tetragonal AuRh2Zr (P4/mmm)
functional: r2SCAN
conventional cell volume (4 atoms): 63.92 Å³
volume per atom: 15.98 Å³

PrInS2 (R-3m)
functional: r²SCAN+rVV10
unit cell volume (hexagonal axes, 12 atoms): 332.0 Å³
volume per atom: 27.67 Å³

MgMo2N4 (R-3m)
functional: r2SCAN
volume of the unit cell (hexagonal axes): 200.8 Å³
number of formula units Z: 3

trigonal NbP8Pd (P-31c)
functional: r2SCAN
unit cell volume: 321.0 Å³
number of atoms in the cell: 20

B1 hafnium mononitride
functional: PET-OMAD-S (machine-learned potential)
cell volume V: 90.94 Å³
number of atoms in the cell: 8

rhombohedral In4MgSe8Zn (R3m)
functional: HSE06
unit-cell volume (hexagonal axes, 42 atoms): 1074 Å³

cubic F3InMg (Pm-3m)
functional: r2SCAN
volume of the conventional unit cell (5 atoms): 67.55 Å³

orthorhombic Cs2HgSe2 (Pbam)
functional: r²SCAN+D4
cell volume V (10 atoms): 410.3 Å³
volume per atom: 41.03 Å³